Calculated properties

CdI2-type SnSe2, temperature: 300 by derived from AMSET without the carriers' screening of phonons (r²SCAN's bands fitted to HSE06's, with spin-orbit coupling), and from the phonons' Boltzmann equation (r²SCAN+rVV10) → zT_max (n-type, 300 K, calculated κ_lat) 0.07